DFT results

| Compound | Space group | Method | Result |
|---|---|---|---|
| K2NiNp3O12 | P-1 | r2SCAN+U | electrons per atom (filled shells, Np 5f) 3.5; band centre from the valence band top (filled shells, Np 5f) -1.90 eV; electrons per atom (filled shells, O 2p) 4.5; band centre from the valence band top (filled shells, O 2p) -2.39 eV |
| palladium diselenide | C2/m | r2SCAN | electrons per atom (filled shells, Pd 4d) 8.9; band centre from the Fermi level (filled shells, Pd 4d) -3.53 eV; electrons per atom (filled shells, Se 4p) 4.2; band centre from the Fermi level (filled shells, Se 4p) -4.06 eV |
| Sc3Cu4 | I4/mmm | r2SCAN | electrons per atom (filled shells, Sc 3d) 2.0; band centre from the Fermi level (filled shells, Sc 3d) -1.63 eV; electrons per atom (filled shells, Cu 3d) 9.7; band centre from the Fermi level (filled shells, Cu 3d) -3.22 eV |
| CaHfSb | P4/nmm | r2SCAN+rVV10 | electrons per atom (filled shells, Hf 5d) 3.3; band centre from the Fermi level (filled shells, Hf 5d) -1.48 eV; electrons per atom (filled shells, Sb 5s) 1.6; band centre from the Fermi level (filled shells, Sb 5s) -9.89 eV; electrons per atom (filled shells, Sb 5p) 4.3; band centre from the Fermi level (filled shells, Sb 5p) -3.10 eV |
| La8CN3 | C2/m | r2SCAN+rVV10 | electrons per atom (filled shells, N 2p) 3.8; band centre from the Fermi level (filled shells, N 2p) -3.30 eV |
| ZrRhIrSn | I-4m2 | r2SCAN | electrons per atom (filled shells, Sn 5s) 1.3; band centre from the Fermi level (filled shells, Sn 5s) -9.13 eV; electrons per atom (filled shells, Sn 5p) 2.8; band centre from the Fermi level (filled shells, Sn 5p) -4.51 eV |
| Pb2Cd(BO3)2 | C2/m | r2SCAN | electrons per atom (filled shells, B 2p) 1.0; band centre from the valence band top (filled shells, B 2p) -4.56 eV; electrons per atom (filled shells, O 2p) 5.0; band centre from the valence band top (filled shells, O 2p) -2.87 eV |
| AuSn2Sb | R3m | r2SCAN+rVV10 | electrons per atom (filled shells, Sb 5s) 1.7; band centre from the Fermi level (filled shells, Sb 5s) -9.02 eV; electrons per atom (filled shells, Sb 5p) 3.2; band centre from the Fermi level (filled shells, Sb 5p) -2.94 eV |
| Mg5CdS6 | C2/m | r2SCAN | electrons per atom (filled shells, Cd 4d) 10; band centre from the valence band top (filled shells, Cd 4d) -7.74 eV; electrons per atom (filled shells, S 3p) 5.4; band centre from the valence band top (filled shells, S 3p) -2.18 eV |
| RbPuO(AsO4) | C2/c | r2SCAN+U | electrons per atom (filled shells, Rb 4p) 5.9; band centre from the valence band top (filled shells, Rb 4p) -9.44 eV; electrons per atom (filled shells, Pu 6d) 1.4; band centre from the valence band top (filled shells, Pu 6d) -3.85 eV; electrons per atom (filled shells, Pu 5f) 4.8; band centre from the valence band top (filled shells, Pu 5f) -1.33 eV |
| MgIr2Si2 | I4/mmm | r2SCAN | electrons per atom (filled shells, Ir 5d) 8.2; band centre from the Fermi level (filled shells, Ir 5d) -3.74 eV; electrons per atom (filled shells, Si 3p) 3.0; band centre from the Fermi level (filled shells, Si 3p) -4.81 eV |
| La2Si4CN6 | Pnma | r2SCAN | electrons per atom (filled shells, La 5d) 1.3; band centre from the valence band top (filled shells, La 5d) -2.63 eV; electrons per atom (filled shells, La 4f) 0.2; band centre from the valence band top (filled shells, La 4f) -1.65 eV; electrons per atom (filled shells, Si 3p) 1.3; band centre from the valence band top (filled shells, Si 3p) -4.56 eV |
| C6H4N8O3 | C2/c | r2SCAN+rVV10 | electrons per atom (filled shells, C 2p) 2.3; band centre from the valence band top (filled shells, C 2p) -6.24 eV; electrons per atom (filled shells, H 1s) 0.5; band centre from the valence band top (filled shells, H 1s) -7.82 eV; electrons per atom (filled shells, O 2p) 3.7; band centre from the valence band top (filled shells, O 2p) -5.84 eV |
| BaCaInN | Cmcm | r2SCAN+rVV10 | electrons per atom (filled shells, Ba 5p) 5.9; band centre from the Fermi level (filled shells, Ba 5p) -12.99 eV; electrons per atom (filled shells, In 5s) 1.4; band centre from the Fermi level (filled shells, In 5s) -4.95 eV; electrons per atom (filled shells, In 5p) 2.2; band centre from the Fermi level (filled shells, In 5p) -1.36 eV |
| PdCu4Ag | Cmmm | r2SCAN | electrons per atom (filled shells, Pd 4d) 9.5; band centre from the Fermi level (filled shells, Pd 4d) -2.76 eV; electrons per atom (filled shells, Cu 3d) 9.8; band centre from the Fermi level (filled shells, Cu 3d) -2.67 eV; electrons per atom (filled shells, Ag 4d) 9.8; band centre from the Fermi level (filled shells, Ag 4d) -5.07 eV |
| FrRbNaSb | P-3m1 | r2SCAN+rVV10 | electrons per atom (filled shells, Rb 4p) 6.0; band centre from the valence band top (filled shells, Rb 4p) -12.01 eV; electrons per atom (filled shells, Sb 5s) 1.8; band centre from the valence band top (filled shells, Sb 5s) -7.19 eV; electrons per atom (filled shells, Sb 5p) 4.7; band centre from the valence band top (filled shells, Sb 5p) -0.40 eV |
| Co4NiPt3 | Immm | r2SCAN | electrons per atom (filled shells, Co 3d) 7.7; band centre from the Fermi level (filled shells, Co 3d) -2.83 eV; electrons per atom (filled shells, Ni 3d) 8.8; band centre from the Fermi level (filled shells, Ni 3d) -2.04 eV; electrons per atom (filled shells, Pt 5d) 9.0; band centre from the Fermi level (filled shells, Pt 5d) -3.85 eV |
| CuSc7S5 | Cmcm | r2SCAN | electrons per atom (filled shells, Cu 3d) 9.7; band centre from the Fermi level (filled shells, Cu 3d) -3.25 eV; electrons per atom (filled shells, Sc 3d) 2.0; band centre from the Fermi level (filled shells, Sc 3d) -2.84 eV; electrons per atom (filled shells, S 3p) 4.8; band centre from the Fermi level (filled shells, S 3p) -5.59 eV |
| Tl2AgAl3F12 | R-3m | r2SCAN | electrons per atom (filled shells, Tl 6s) 1.9; band centre from the valence band top (filled shells, Tl 6s) -2.62 eV; electrons per atom (filled shells, Tl 6p) 0.4; band centre from the valence band top (filled shells, Tl 6p) -4.10 eV; electrons per atom (filled shells, Ag 4d) 10; band centre from the valence band top (filled shells, Ag 4d) -0.52 eV |
| Ir2Zn | Cm | r2SCAN | electrons per atom (filled shells, Ir 5d) 8.0; band centre from the Fermi level (filled shells, Ir 5d) -3.46 eV; electrons per atom (filled shells, Zn 3d) 10; band centre from the Fermi level (filled shells, Zn 3d) -7.48 eV |
| Ti3Rh2Pt | Cmmm | r2SCAN | electrons per atom (filled shells, Ti 3d) 2.8; band centre from the Fermi level (filled shells, Ti 3d) -2.26 eV; electrons per atom (filled shells, Rh 4d) 8.3; band centre from the Fermi level (filled shells, Rh 4d) -3.15 eV; electrons per atom (filled shells, Pt 5d) 8.9; band centre from the Fermi level (filled shells, Pt 5d) -4.31 eV |
| LuScO2 | R-3m | r2SCAN | electrons per atom (filled shells, O 2p) 4.9; band centre from the Fermi level (filled shells, O 2p) -5.69 eV |
| Hf2Ni2Sb | P4/mbm | r2SCAN | electrons per atom (filled shells, Hf 5d) 3.1; band centre from the Fermi level (filled shells, Hf 5d) -2.73 eV; electrons per atom (filled shells, Ni 3d) 8.9; band centre from the Fermi level (filled shells, Ni 3d) -2.26 eV; electrons per atom (filled shells, Sb 5s) 1.5; band centre from the Fermi level (filled shells, Sb 5s) -10.73 eV |
| TaRh2Pt3 | Fddd | r2SCAN | electrons per atom (filled shells, Ta 5d) 3.7; band centre from the Fermi level (filled shells, Ta 5d) -3.55 eV; electrons per atom (filled shells, Rh 4d) 8.2; band centre from the Fermi level (filled shells, Rh 4d) -2.74 eV; electrons per atom (filled shells, Pt 5d) 8.9; band centre from the Fermi level (filled shells, Pt 5d) -3.88 eV |
| La2NiGa | P2_1/m | r2SCAN | electrons per atom (filled shells, La 5d) 2.3; band centre from the Fermi level (filled shells, La 5d) -1.58 eV; electrons per atom (filled shells, La 4f) 0.2; band centre from the Fermi level (filled shells, La 4f) -1.27 eV; electrons per atom (filled shells, Ni 3d) 8.8; band centre from the Fermi level (filled shells, Ni 3d) -1.92 eV |
| Rb2U3NpO12 | C2/m | r2SCAN+U | electrons per atom (filled shells, Np 6d) 1.5; band centre from the valence band top (filled shells, Np 6d) -4.17 eV; electrons per atom (filled shells, Np 5f) 3.6; band centre from the valence band top (filled shells, Np 5f) -1.80 eV; electrons per atom (filled shells, O 2p) 4.5; band centre from the valence band top (filled shells, O 2p) -3.06 eV |
| Hf3Ni3PdAs4 | Pm | r2SCAN | electrons per atom (filled shells, Hf 5d) 3.2; band centre from the Fermi level (filled shells, Hf 5d) -3.32 eV; electrons per atom (filled shells, Ni 3d) 8.9; band centre from the Fermi level (filled shells, Ni 3d) -2.19 eV; electrons per atom (filled shells, Pd 4d) 9.2; band centre from the Fermi level (filled shells, Pd 4d) -3.96 eV |
| Mg3NiO4 | Pm-3m | r2SCAN+U | electrons per atom (filled shells, Ni 3d) 8.2; band centre from the valence band top (filled shells, Ni 3d) -2.32 eV; electrons per atom (filled shells, O 2p) 5.5; band centre from the valence band top (filled shells, O 2p) -2.34 eV |
| CaLaPd2 | Amm2 | r2SCAN | electrons per atom (filled shells, La 5d) 2.2; band centre from the Fermi level (filled shells, La 5d) -2.33 eV; electrons per atom (filled shells, La 4f) 0.2; band centre from the Fermi level (filled shells, La 4f) -2.37 eV; electrons per atom (filled shells, Pd 4d) 9.4; band centre from the Fermi level (filled shells, Pd 4d) -3.18 eV |
| AgCu2F5 | P2_1/m | r2SCAN+U | electrons per atom (filled shells, Ag 4d) 9.9; band centre from the valence band top (filled shells, Ag 4d) -0.45 eV; electrons per atom (filled shells, Cu 3d) 9.1; band centre from the valence band top (filled shells, Cu 3d) -3.41 eV; electrons per atom (filled shells, F 2p) 5.7; band centre from the valence band top (filled shells, F 2p) -3.65 eV |
| Ni(HSeO3)2·4H2O | C2/c | r2SCAN+U+rVV10 | electrons per atom (filled shells, O 2p) 5.0; band centre from the valence band top (filled shells, O 2p) -3.32 eV |
| Sr2SnO(PO4)2 | C2/c | r2SCAN | electrons per atom (filled shells, O 2p) 5.1; band centre from the valence band top (filled shells, O 2p) -2.46 eV |